Computed values

r²SCAN predicts that CdCuInS3 (Cm) has a volume of the conventional unit cell (Z = 2) of 270.8 Å³ and a volume per atom of 22.57 Å³.
PET-OMat-S (machine-learned potential) gives plutonium antimonide (P4/mmm) a conventional cell volume of 52.23 Å³, a number of atoms in the cell of 2 and a volume per atom of 26.11 Å³.
PBEsol gives InO4ScZn (R3m) a unit cell volume (hexagonal axes) of 262.7 Å³, a number of atoms in the cell of 21 and a volume per atom of 12.51 Å³.
r²SCAN predicts that GaSi (P-3m1) has a conventional cell volume of 87.40 Å³ and a number of atoms in the cell of 4.
r²SCAN predicts that Lu2MgCu2Zn (Cmcm) has a unit-cell volume of 435.8 Å³ and a number of atoms in the cell of 24.
PET-OMAD-S (machine-learned potential) gives A15 trivanadium silicide a unit cell volume of 100.1 Å³ and a number of atoms in the cell of 8.
SevenNet-0+D3(BJ) (machine-learned potential) predicts that Sr2ZrTiO6 (P4/mmm) has a unit cell volume (10 atoms) of 132.8 Å³.
optPBE-vdW gives Ge3SSeSn3Te4 (Cm) a volume of the unit cell (24 atoms) of 714.6 Å³.
HISS predicts that C2Hf2NbTi (Pm) has a unit cell volume of 89.35 Å³ and a number of formula units Z of 1.
r²SCAN gives Li2InAlS4 (I-42m) a cell volume V of 336.6 Å³ and a number of formula units Z of 2.
r²SCAN+rVV10 predicts that HgSb2Te5Tl2 (R3m) has a conventional cell volume (hexagonal axes) of 1017 Å³, a number of atoms in the cell of 30 and a volume per atom of 33.89 Å³.
MACE-MPA-0 (machine-learned potential) gives CClO2Pb (C2/m) a conventional cell volume (Z = 4) of 356.0 Å³.
r²SCAN gives As7Ge4InRb2 (Cm) a volume of the unit cell (28 atoms) of 798.8 Å³ and a volume per atom of 28.53 Å³.
PBEsol gives iridium diboride (Pmmn) a cell volume V of 56.44 Å³ and a number of formula units Z of 2.
rev-vdW-DF2 gives BiSbSSeTe (Pm) a unit-cell volume of 292.6 Å³ and a number of formula units Z of 2.
r²SCAN gives SrCa3Au2P2 (Cm) a cell volume V of 450.4 Å³ and a number of formula units Z of 2.
LDA predicts that In3As2Sb (Immm) has a volume of the conventional unit cell (Z = 2) of 282.5 Å³ and a volume per atom of 23.54 Å³.
r²SCAN+rVV10 predicts that Be(HCO3)2 (C2/c) has a volume of the unit cell (44 atoms) of 413.2 Å³.
PET-OMat-S (machine-learned potential) gives Rh2CuNiAl2 (Cmcm) a unit-cell volume of 375.0 Å³ and a number of atoms in the cell of 24.
r²SCAN predicts that EuFH (Pnma) has a unit cell volume of 177.2 Å³, a number of atoms in the cell of 12 and a volume per atom of 14.77 Å³.
MACE-MPA-0 (machine-learned potential) predicts that hcp scandium (P6_3/mmc) has a volume of the unit cell of 48.64 Å³ and a number of atoms in the cell of 2.
PBEsol predicts that CHf2N3Ta2 (P3m1) has a volume of the unit cell (Z = 1) of 88.40 Å³.
PET-OMat-S (machine-learned potential) gives LaCoZn3 (Pm-3m) a cell volume V of 99.08 Å³ and a number of atoms in the cell of 5.
PBEsol gives Hg2SSeTe2Zn2 (Pmm2) a conventional cell volume of 218.6 Å³, a number of formula units Z of 1 and a volume per atom of 27.33 Å³.
r²SCAN predicts that Au4In (Imma) has a volume of the conventional unit cell of 371.5 Å³, a number of formula units Z of 4 and a volume per atom of 18.57 Å³.
PBE gives DyTl (P4/mmm) a cell volume V (Z = 1) of 54.44 Å³.
r²SCAN gives Mn3Ta2Zr2 (I4/mmm) a unit cell volume of 240.9 Å³ and a number of atoms in the cell of 14.
r²SCAN+D3(BJ)-ATM gives AgBr2K (P4/nmm) a volume of the conventional unit cell (Z = 2) of 259.0 Å³.
LDA predicts that vanadium(IV) telluride (P6_3mc) (remark: doubtful) has a unit cell volume of 139.8 Å³, a number of atoms in the cell of 6 and a volume per atom of 23.31 Å³.
r²SCAN+D4 predicts that I3O9P5 (R3m) has a volume of the unit cell (hexagonal axes, Z = 3) of 1139 Å³.
r²SCAN gives Mg6Pb2SSe4Te3 (Fmm2) a volume of the conventional unit cell of 1999 Å³ and a number of formula units Z of 4.
LDA gives vacancy-ordered double perovskite cesium hexabromostannate(IV) a volume of the conventional unit cell (Z = 4) of 1155 Å³ and a volume per atom of 32.08 Å³.